DFT results

a-SnO₂–HfO₂–SiO₂–WO₃ (54 mol% SnO₂, 26 mol% HfO₂, 12 mol% SiO₂, 8 mol% WO₃) was studied in r2SCAN+rVV10 (remark: a learned potential made the glass), where its electronic dielectric constant ε_el equals 3.95 and its static permittivity ε_s equals 13.9.
Within r2SCAN+rVV10, a-SiO₂–B₂O₃–ZrO₂ (80 mol% SiO₂, 14.3 mol% B₂O₃, 5.7 mol% ZrO₂) (remark: a learned potential made the glass) is found to have an electronic dielectric constant ε_el of 2.20 and a static permittivity ε_s of 3.92.
Within r2SCAN+rVV10, a-In₂O₃–MgO–SnO₂–HfO₂ (21.2 mol% In₂O₃, 35.2 mol% MgO, 27.9 mol% SnO₂, 15.8 mol% HfO₂) (remark: a learned potential made the glass) is found to have an electronic dielectric constant ε_el of 4.02 and a static permittivity ε_s of 16.7.
amorphous Hf93Pb7 oxide was studied in r2SCAN+rVV10 (remark: a learned potential made the glass), where its electronic dielectric constant ε_el equals 4.48 and its static permittivity ε_s equals 20.0.
Within r2SCAN+rVV10, a-Ta₂O₅–La₂O₃–ZnO (70.8 mol% Ta₂O₅, 17.9 mol% La₂O₃, 11.3 mol% ZnO) (remark: a learned potential made the glass) is found to have an electronic dielectric constant ε_el of 4.16 and a static permittivity ε_s of 19.6.
a-TiO₂–Ta₂O₅ (88.3 mol% TiO₂, 11.7 mol% Ta₂O₅) was studied in r2SCAN+rVV10 (remark: a learned potential made the glass), where its electronic dielectric constant ε_el equals 5.43 and its static permittivity ε_s equals 31.5.
Within r2SCAN+rVV10, a-La₂O₃–Al₂O₃–TiO₂–Nb₂O₅ (53.2 mol% La₂O₃, 19.8 mol% Al₂O₃, 19.8 mol% TiO₂, 7.2 mol% Nb₂O₅) (remark: a learned potential made the glass) is found to have an electronic dielectric constant ε_el of 4.04 and a static permittivity ε_s of 21.7.
a-SiO₂–Al₂O₃–BaO (56.3 mol% SiO₂, 14.9 mol% Al₂O₃, 28.7 mol% BaO) was studied in r2SCAN+rVV10 (remark: a learned potential made the glass), where its electronic dielectric constant ε_el equals 2.61 and its static permittivity ε_s equals 8.10.
amorphous Zr53La26Ti12Si9 oxide was studied in r2SCAN+rVV10 (remark: a learned potential made the glass), where its electronic dielectric constant ε_el equals 4.36 and its static permittivity ε_s equals 23.7.
Within r2SCAN+rVV10, a-Ge₃₄Sb₁₂Te₅₄ (at.%) (remark: a learned potential made the glass) is found to have an electronic dielectric constant ε_el of 19.9 and a static permittivity ε_s of 41.1.
Within r2SCAN+rVV10, amorphous Zr59Si41 oxide (remark: a learned potential made the glass) is found to have an electronic dielectric constant ε_el of 3.53 and a static permittivity ε_s of 13.8.